According to r²SCAN, half-Heusler TiPtGe (F-43m) has a conventional cell volume of 210.3 Å³ and a number of formula units Z of 4.

According to PET-OMAD-S (machine-learned potential), cubic ZnRh2Cd (No. 225) has a conventional cell volume of 233.8 Å³ and a number of atoms in the cell of 16.

At the r²SCAN level, ScGa3Al2 (P4/mmm) shows a unit cell volume of 201.4 Å³ and a number of atoms in the cell of 12.

At the GGA-PBEsol level, PdNiGeSi (Pmn21) shows a unit cell volume of 111.2 Å³ and a number of atoms in the cell of 8.